Formula & Symmetry & System & Functional & ΔM$_{tot}$ [μB] \\
\hline
ordered ZnTe$_{0.25}$Se$_{0.5}$S$_{0.25}$ & I$\bar{4}$2m & neutral Zn monovacancy (V$_{Zn}$), Zn-rich growth conditions & r²SCAN & 0.0 \\